First-principles data

| formula | space group | functional | result |
|---|---|---|---|
| TiPI | P3m1 | LDA | volume of the conventional unit cell 66.72 Å³; number of formula units Z 1 |
| CaFeTeO6 | C2 | r2SCAN+rVV10 | conventional cell volume (Z = 2) 223.9 Å³ |
| Al5InGa2Sb4As4 | P1 | SevenNet-l3i5+D3(BJ) (machine-learned potential) | unit cell volume 429.7 Å³; number of formula units Z 1; volume per atom 26.86 Å³ |
| Pb | Fm-3m | PBEsol | unit cell volume (4 atoms) 120.3 Å³ |